compound  symmetry  functional  result
Mn2RhAuSb2  P-4m2  DFT-r2SCAN  volume of the conventional unit cell (Z = 1) 121.9 Å³; volume per atom 20.31 Å³
CuAuAg4  C2/m  DFT-r2SCAN  unit cell volume (Z = 2) 197.3 Å³; volume per atom 16.44 Å³
BiMn3O6  P6_3mc  PBE+U  unit cell volume (Z = 2) 250.8 Å³
Cs4Ba3Na5  Amm2  DFT-PBEsol  cell volume V 1372 Å³; number of formula units Z 2
Ca2AsI  R-3m  DFT (LDA)  unit cell volume (hexagonal axes, 12 atoms) 347.0 Å³
RbFePdF6  R-3m  r2SCAN+U  cell volume (hexagonal axes, Z = 6) 832.7 Å³
Pb3Si3P8  P-6  DFT-PBEsol  volume of the conventional unit cell (Z = 1) 357.2 Å³; volume per atom 25.51 Å³
ZrTi3Si4  Cm  DFT-r2SCAN  unit cell volume 248.9 Å³; number of formula units Z 2
NaAc3SnS7  P6_3  r2SCANh  unit-cell volume 618.0 Å³; number of atoms in the cell 24
Ba2Ag5YSe5S  Cm  BEEF-vdW  unit cell volume (28 atoms) 745.2 Å³; volume per atom 26.61 Å³
V3Zn  P4/mmm  DFT-r2SCAN  volume of the conventional unit cell 53.53 Å³; number of formula units Z 1; volume per atom 13.38 Å³
C16H22Br6F2N2Pb  P-1  r2SCAN+rVV10  unit cell volume (49 atoms) 602.9 Å³
Mg14AgAl  P4/mmm  DFT-r2SCAN  cell volume V 343.2 Å³; number of formula units Z 1; volume per atom 21.45 Å³
CdZnAsCl  P3m1  PBE+D3(BJ)  unit cell volume 102.8 Å³; number of atoms in the cell 4
tetragonal Nb4N3  -  DFT-r2SCAN  unit cell volume (Z = 2) 166.5 Å³
NiAs-type MgSe  -  DFT-r2SCAN  conventional cell volume (Z = 2) 82.19 Å³
ZrTa2SiC4  P3m1  DFT-r2SCAN  conventional cell volume (8 atoms) 109.1 Å³
HfSc2Cu3Al6  C2/m  PET-MAD-S 1.6 (machine-learned potential)  unit cell volume 381.9 Å³; number of atoms in the cell 24
TlGaSTe  P3m1  r2SCAN+D3(BJ)  unit-cell volume 231.2 Å³; number of atoms in the cell 8
AlGa3As4  Pm-3m  SCAN  cell volume 149.2 Å³; number of formula units Z 1
In3AlN2Sb2  Cmm2  DFT-PBE  conventional cell volume (16 atoms) 365.6 Å³
Er4O3Br4  Pmm2  r2SCAN+rVV10  unit cell volume (Z = 1) 230.7 Å³; volume per atom 20.97 Å³
TlAlS2  Pnma  r2SCAN+rVV10  cell volume V (Z = 4) 394.7 Å³
ScSb3Se4Te2  Cm  r2SCAN+D3(BJ)  volume of the conventional unit cell (Z = 2) 563.1 Å³